DFT results

## wurtz-stannite AgCd₂GaSe₄ (Pmn2₁)
r2SCAN meta-GGA results
formation enthalpy: -0.65 eV atom⁻¹

## Zr₂InC MAX phase (P6₃/mmc)
HSE06+D3 results
formation enthalpy: -0.89 eV atom⁻¹

## NaCa2C3H (P4/mbm)
r2SCAN meta-GGA results
formation enthalpy: -0.26 eV atom⁻¹

## C15 CsBi₂
LAK results
formation enthalpy: -0.35 eV atom⁻¹

## C8H10CuNS (R3)
r2SCAN+rVV10 results
formation enthalpy: -0.04 eV atom⁻¹

## Mn₄Co₂PdNi (Amm2)
PET-OMat-S (machine-learned potential) results
formation enthalpy: -0.05 eV atom⁻¹

## Ta2TiVC3 (Cm)
DFT (PBEsol) results
formation enthalpy: -0.75 eV atom⁻¹

## Ta₃Ru₂Rh (P4/mmm)
r2SCAN meta-GGA results
formation enthalpy: -0.39 eV atom⁻¹

## AuScGeO₅ (Cc)
r2SCAN meta-GGA results
formation enthalpy: -1.79 eV atom⁻¹

## Sr2AsCl (R-3m)
r2SCAN meta-GGA results
formation enthalpy: -1.97 eV atom⁻¹

## HoNiSb (F-43m)
vdW-DF3-opt2 results
formation enthalpy: -0.94 eV atom⁻¹

## HfSnS4 (P21/m), sheet, 1 layer
r2SCAN+D3(BJ) results
formation enthalpy: -1.14 eV atom⁻¹

## La₂Ir₃ZnAs₄ (P4̄m2)
r2SCAN meta-GGA results
formation enthalpy: -0.85 eV atom⁻¹

## KLiBaF₄ (Cmcm)
r2SCAN meta-GGA results
formation enthalpy: -3.53 eV atom⁻¹

## Y₃Zn₃Al (C2/m)
r2SCAN meta-GGA results
formation enthalpy: -0.41 eV atom⁻¹

## antiferroelectric sodium cyanide
r2SCAN meta-GGA results
formation enthalpy: -0.29 eV atom⁻¹
measured: NaCN (Fm-3m): formation enthalpy = -89.76 kJ/mol (298 K)